{"formula": "Ca2V3S5", "sg": "P42/m", "xc": "r2SCAN meta-GGA", "unit-cell volume [Å³]": 374.8, "number of formula units Z": 2}
{"formula": "GaIn2Te6Tl", "sg": "P-6m2, hexagonal", "xc": "GGA-PBEsol", "unit-cell volume (Z = 1) [Å³]": 339.5}
{"formula": "CdMnZnS3", "sg": "Imm2", "xc": "GGA-PBEsol", "unit-cell volume [Å³]": 252.9, "number of formula units Z": 2, "volume per atom [Å³]": 21.08}
{"formula": "K2PF5", "sg": "I4mm", "xc": "SevenNet-l3i5 (machine-learned potential)", "unit-cell volume [Å³]": 281.9, "number of atoms in the cell": 16, "volume per atom [Å³]": 17.62}
{"formula": "MgN4Ti3", "sg": "Pm-3m, cubic", "xc": "OFR2", "unit-cell volume (Z = 1) [Å³]": 75.12}
{"formula": "rhombohedral tetraboron carbide", "xc": "LAK", "unit-cell volume (hexagonal axes) [Å³]": 335.6, "number of formula units Z": 9, "volume per atom [Å³]": 7.458}
{"formula": "Er2MgNi2", "sg": "Cmmm", "xc": "GGA-PBEsol", "unit-cell volume [Å³]": 195.8, "number of atoms in the cell": 10, "volume per atom [Å³]": 19.58}
{"formula": "C5GeSi6", "sg": "Cm, monoclinic", "xc": "GGA-PBEsol", "unit-cell volume (Z = 2) [Å³]": 279.7, "volume per atom [Å³]": 11.65}
{"formula": "B2Co2Mg", "sg": "I4/mmm, tetragonal", "xc": "GGA-PBEsol", "unit-cell volume [Å³]": 95.55, "number of atoms in the cell": 10}
{"formula": "VCo3Pd2", "sg": "C2/m", "xc": "GGA-PBEsol", "unit-cell volume (24 atoms) [Å³]": 294.5}
{"formula": "Al2BeCoTi2", "sg": "Cmcm, orthorhombic", "xc": "r2SCAN meta-GGA", "unit-cell volume (Z = 4) [Å³]": 324.5, "volume per atom [Å³]": 13.52}
{"formula": "zinc telluride", "xc": "DFT-LDA", "unit-cell volume (8 atoms) [Å³]": 222.6}